First-principles data

Compound; Symmetry; Theory; Result; experimental value
Ti2CuNa3S6; C2/m; r2SCAN shifted to the HSE06 gap; "n (E ∥ b, λ = 589 nm) 2.57; n (λ = 589 nm, E nearly ⊥ ab) 2.56; index of refraction at 8° to the a-axis for a wavelength of 589 nm 2.79"; -
Bi2SF4; P42/mnm; r2SCAN shifted to the HSE06 gap; "refractive index for 589 nm light polarised normal to the c axis 3.07; index of refraction along c at a wavelength of 589 nm 2.64"; -
sodium hexafluoroplatinate (Na2PtF6); P321; r2SCAN shifted to the HSE06 gap; "refractive index for 589 nm light polarised normal to the c axis 1.54; index of refraction along c at a wavelength of 589 nm 1.52"; refractive index = 1.469 (single crystal, middle principal value)
AmLiCl4; I4_1/a; r2SCAN shifted to the HSE06 gap; "refractive index for 589 nm light polarised normal to the c axis 1.82; index of refraction along c at a wavelength of 589 nm 1.88"; -
HgCdI4; P-4m2; r2SCAN+rVV10 shifted to the HSE06 gap; "refractive index for 589 nm light polarised normal to the c axis 2.35; index of refraction along c at a wavelength of 589 nm 2.39"; -
HfOS; P4/nmm; r2SCAN shifted to the HSE06 gap; "refractive index for 589 nm light polarised normal to the c axis 3.02; index of refraction along c at a wavelength of 589 nm 2.94"; -
BaLaBiCuO5; P4mm; r2SCAN shifted to the HSE06 gap; "refractive index for 589 nm light polarised normal to the c axis 2.20; index of refraction along c at a wavelength of 589 nm 1.87"; -
NiZn2TeO6; C2/c; r2SCAN+U shifted to the HSE06 gap; "index of refraction at 39° to the a-axis for a wavelength of 589 nm 2.05; n (λ = 589 nm, E at 18° to c) 2.08; n (E ∥ b, λ = 589 nm) 2.09"; -
MgSe2; R-3m; r2SCAN shifted to the HSE06 gap; "refractive index for 589 nm light polarised normal to the c axis 2.01; index of refraction along c at a wavelength of 589 nm 3.69"; -
Mo2YKO8; P-3m1; r2SCAN shifted to the HSE06 gap; "refractive index for 589 nm light polarised normal to the c axis 1.82; index of refraction along c at a wavelength of 589 nm 1.87"; -
RbNaTcO4; I-4; r2SCAN shifted to the HSE06 gap; "refractive index for 589 nm light polarised normal to the c axis 1.65; index of refraction along c at a wavelength of 589 nm 1.63"; -
Ga2Ge2O7; C2/m; r2SCAN shifted to the HSE06 gap; "n (λ = 589 nm, E at 25° to c) 1.83; n (E ∥ b, λ = 589 nm) 1.83; index of refraction at 13° to the a-axis for a wavelength of 589 nm 1.87"; -
ZnIn2TiO6; R3; r2SCAN shifted to the HSE06 gap; "refractive index for 589 nm light polarised normal to the c axis 2.20; index of refraction along c at a wavelength of 589 nm 2.10"; -
MoCaN2; P6_3/mmc; r2SCAN shifted to the HSE06 gap; "refractive index for 589 nm light polarised normal to the c axis 4.63; index of refraction along c at a wavelength of 589 nm 3.06"; -
CuCsC2; P4_2/mmc; r2SCAN shifted to the HSE06 gap; "refractive index for 589 nm light polarised normal to the c axis 2.10; index of refraction along c at a wavelength of 589 nm 1.71"; -
Ag2SrF4; Cmmm; r2SCAN shifted to the HSE06 gap; "index of refraction along a at a wavelength of 589 nm 1.72; n (E ∥ b, λ = 589 nm) 1.70; index of refraction along c at a wavelength of 589 nm 1.72"; -
K3NpO6; P2_1/c; r2SCAN shifted to the HSE06 gap; "n (E ∥ b, λ = 589 nm) 1.89; n (λ = 589 nm, E nearly ⊥ ab) 1.90; index of refraction at 3° to the a-axis for a wavelength of 589 nm 2.03"; -
PaK2Te3; C2/m; r2SCAN+rVV10 shifted to the HSE06 gap; "refractive index at 589 nm normal to the ab plane 2.26; n (E ∥ b, λ = 589 nm) 2.39; index of refraction along a at a wavelength of 589 nm 2.39"; -
TcLi4H6; C2/c; r2SCAN shifted to the HSE06 gap; "n (E ∥ b, λ = 589 nm) 2.12; n (λ = 589 nm, E at 12° to c) 1.79; index of refraction at 13° to the a-axis for a wavelength of 589 nm 2.06"; -
BiMnF5; C2/c; r2SCAN+U shifted to the HSE06 gap; "index of refraction along a at a wavelength of 589 nm 1.72; n (E ∥ b, λ = 589 nm) 1.75; refractive index at 589 nm normal to the ab plane 1.77"; -
C14H18O3; P2_1; r2SCAN+rVV10 shifted to the HSE06 gap; "n (E ∥ b, λ = 589 nm) 1.59; n (λ = 589 nm, E nearly ⊥ ab) 1.75; index of refraction at 4° to the a-axis for a wavelength of 589 nm 1.81"; -
Hf2ON2; P1; r2SCAN shifted to the HSE06 gap; "index of refraction at 51° to the a-axis for a wavelength of 589 nm 2.57; RI at 589 nm (vibration direction 34° from b) 2.58; n (λ = 589 nm, E at 39° to c) 2.60"; -
C4H4O4; Pc; r2SCAN+rVV10 shifted to the HSE06 gap; "index of refraction at 32° to the a-axis for a wavelength of 589 nm 1.44; n (λ = 589 nm, E at 41° to c) 1.71; n (E ∥ b, λ = 589 nm) 1.98"; -
HfAgKCl6; P-31c; r2SCAN+rVV10 shifted to the HSE06 gap; "refractive index for 589 nm light polarised normal to the c axis 1.79; index of refraction along c at a wavelength of 589 nm 1.76"; -
KPHSe3; C2/m; r2SCAN+rVV10 shifted to the HSE06 gap; "n (E ∥ b, λ = 589 nm) 2.49; refractive index at 589 nm normal to the ab plane 2.59; index of refraction along a at a wavelength of 589 nm 2.64"; -
NaTl3Se2O6; P-3m1; r2SCAN shifted to the HSE06 gap; "refractive index for 589 nm light polarised normal to the c axis 2.09; index of refraction along c at a wavelength of 589 nm 2.08"; -
BiNa7O6; C2/m; r2SCAN shifted to the HSE06 gap; "index of refraction at 14° to the a-axis for a wavelength of 589 nm 1.84; n (E ∥ b, λ = 589 nm) 1.85; n (λ = 589 nm, E at 45° to c) 1.86"; -
PaLiCs2Se4; P2/m; r2SCAN+rVV10 shifted to the HSE06 gap; "n (λ = 589 nm, E at 46° to c) 2.35; n (E ∥ b, λ = 589 nm) 2.60; index of refraction at 30° to the a-axis for a wavelength of 589 nm 2.66"; -
Ti4Fe2Ba2O13; C2/m; r2SCAN+U shifted to the HSE06 gap; "index of refraction along a at a wavelength of 589 nm 2.17; n (E ∥ b, λ = 589 nm) 2.22; refractive index at 589 nm normal to the ab plane 2.27"; -
RbDyC2O6; C2/c; r2SCAN shifted to the HSE06 gap; "n (λ = 589 nm, E at 21° to c) 1.59; n (E ∥ b, λ = 589 nm) 1.68; index of refraction at 42° to the a-axis for a wavelength of 589 nm 1.70"; -
BiInSe3; R3m; r2SCAN shifted to the HSE06 gap + spin-orbit coupling; "refractive index for 589 nm light polarised normal to the c axis 5.24; index of refraction along c at a wavelength of 589 nm 5.14"; -
MnGa2Br6Cl2; C2/m; r2SCAN+U+rVV10 shifted to the HSE06 gap; "n (λ = 589 nm, E nearly ⊥ ab) 1.86; n (E ∥ b, λ = 589 nm) 1.87; index of refraction at 9° to the a-axis for a wavelength of 589 nm 1.93"; -